Simulation summary

V4Ba3O13 [C2/c]
functional: r2SCAN
elastic constant (C46): -3.0 GPa

Na2N2O3·H2O [Pbcm]
functional: r2SCAN
elastic constant (C11): 92.9 GPa
elastic constant (C12): 31.6 GPa
elastic constant (C13): 27.9 GPa
elastic constant (C22): 69.4 GPa
elastic constant (C23): 15.5 GPa
elastic constant (C33): 67.3 GPa